Computed values

DFT (r2SCAN) run on LaCu₀.₅Ga₀.₅O₃ [No. 167], random-alloy phase (remark: The cell didn't keep the structure that is given, since the atoms of one kind of site moved 0.19 Å together, so its values are those of a distorted form) finished: mean Cu–O bond distance in the given structure = 1.97 Å, mean Ga–O bond distance in the given structure = 1.97 Å
r2SCAN+rVV10 run on Ge0.625Cd0.375Se [Pnma], random alloy (remark: The cell didn't keep the structure that is given, since its atoms moved up to 3.0 Å from their sites and it was strained by 4%, so its values are those of a distorted form) finished: mean Ge–Se bond distance in the given structure = 2.53 Å, mean Cd–Se bond distance in the given structure = 2.74 Å